compound  space group  method  Drude plasma energy ħΩ_p [eV]  rms Fermi velocity ⟨v_F²⟩^(1/2) [×10⁵ m/s]  resistivity–mean free path product (ρλ) [×10⁻¹⁶ Ω m²]  plasma frequency along the direction where it is lowest [eV]  ωp,max [eV]  resistivity × MFP along the best axis [×10⁻¹⁶ Ω m²]
Ga2Ir2BaB  P4/mmm  r2SCAN  3.70  5.00  19.7  3.54  4.01  19.3
IrMoV6  Amm2  r2SCAN  5.07  4.21  9.16  4.57  5.82  7.21
Pd4IrY5  P4/mmm  r2SCAN  5.56  6.74  11.1  5.20  5.74  10.1
ZnRhTb  Pnma  r2SCAN  3.94  4.96  16.9  2.98  4.57  12.1
NbTi2ScN4  P2/m  r2SCAN  6.39  6.47  8.17  5.37  6.91  7.26
Ba8Pd2PtAu  P2/m  r2SCAN  1.83  3.68  57.2  1.73  1.93  53.7
Ca2NiAs2  Cmc21  r2SCAN  2.47  3.39  30.2  0.41  4.08  11.4
Zr4ZnN3  P63/mmc  r2SCAN  3.18  3.53  18.2  2.83  3.34  16.3
SnAu2Sb  P4/mmm  r2SCAN  9.39  13.4  7.76  9.12  9.52  7.50
AlPd4Ge  Pmc21  r2SCAN  3.58  5.71  23.6  2.58  4.44  16.9
RhCrCuSe4  Imma  r2SCAN  1.81  2.44  39.4  1.71  1.98  33.0
AlCoTa4  P4/mcc  r2SCAN  2.64  2.18  17.2  2.54  2.83  15.5
Cu2AlSeS2  Cc  r2SCAN  2.43  2.88  25.2  2.04  2.94  17.0
TiF  R-3m  r2SCAN+U+rVV10  0.44  0.86  236  0.02  0.54  157
GaZn11Y  C2/m  r2SCAN  5.81  9.62  15.0  5.19  6.85  11.2
AlCo5Ti4  P4/mmm  r2SCAN  3.79  3.90  14.1  3.19  4.06  12.2